First-principles data

hcp iron (No. 194), [1-100] axis strained by +3%, remaining dimensions unchanged by PET-OMat-S (machine-learned potential) → elastic strain energy 9.682 meV per atom, uniaxial stress (tension positive) 9.898 GPa
orthorhombic CsK2InP2 (cesium potassium indium phosphide) (No. 72) by r²SCAN+rVV10 → volume per atom 34 Å^3/atom
titanium(III) oxide (01-12) [R-3c] on top of zinc hexafluorostannate (01-12) [R-3] by r²SCAN+rVV10 (remark: this method failed a lab check: work of separation) → work of separation W_sep 2.28 J m-2
trigonal Ag2Cr2TiS6 (silver chromium titanium sulfide) (No. 162) by DFT (r2SCAN) → Ag 4d electron count per atom (filled states) 9.8, barycentre of the filled part of the Ag 4d band referenced to the valence band edge Ev -3.55 eV, Cr 3d electron count per atom (filled states) 4.7, barycentre of the filled part of the Cr 3d band referenced to the valence band edge Ev -2.39 eV, Ti 3d electron count per atom (filled states) 2.6, barycentre of the filled part of the Ti 3d band referenced to the valence band edge Ev -3.29 eV
rhombohedral Sr3La3MgTe8 (strontium lanthanum magnesium telluride) (No. 166) by r²SCAN+rVV10 → absorption cross section per unit volume of a small sphere in water from 400 to 700 nm 3.0 μm²/μm³, absorption cross section per unit volume of a small sphere in water from 700 to 1350 nm 2.0 μm²/μm³
orthorhombic Sr6Au5As (strontium gold arsenide) (No. 71) by DFT (r2SCAN) → unscreened Drude ħω_p 3.21 eV, minimum unscreened plasma energy over polarizations 2.61 eV, lowest plasmon frequency 9.73 eV, −ε′/ε″ (633 nm) 0.28, percentage of solar radiation absorbed by an opaque slab 47 %, visible transmittance T_vis at a film thickness of 10 nm 44 %
B11 TiAg by DFT (LDA) → density of states N(E) averaged over approximately EF ± 0.2 eV 0.507 states/eV per atom
orthorhombic K2CdH4 (potassium cadmium hydride) (No. 62) by DFT (r2SCAN) → total magnetic moment per atom 0.0 μ_B/atom